Calculated properties

formula  space group  functional  spectral position of the reflectivity minimum [nm]  dip reflectance [%]
AlPtY4  F-43m, no. 216  r2SCAN  670  50
RhNi3Sc4  Pmmm, no. 47  r2SCAN  520  31
Ga3ZnNi4Sc2  P-4m2, no. 115  r2SCAN  550  49
V5Mn4Ir  P4/mmm  r2SCAN  460  49
SrPtZn2  Pnma  r2SCAN  490  44
PdRhMo2  P4/mmm, no. 123  r2SCAN  400  63
Sr2YSe3  P-3m1  r2SCAN+rVV10  590  4
Al6AgCa2  C2/m, no. 12  r2SCAN  740  63
Sn2V4Nb3  P-3m1, no. 164  r2SCAN  690  52
Hf2Se3  P2_1/m, no. 11  r2SCAN  590  19
TaNbMoMn  F-43m  r2SCAN  650  54
Bi4ZnMgSr2  I-4m2, no. 119  r2SCAN+rVV10  690  26
Pt2Mg3  P-3m1, no. 164  r2SCAN  590  58
Ru3YB2  P6/mmm, no. 191  r2SCAN  520  42
La4AsNSe2  P2/m, no. 10  r2SCAN+rVV10  680  10
Au4Cu2Sr3  C2/m, no. 12  r2SCAN  700  44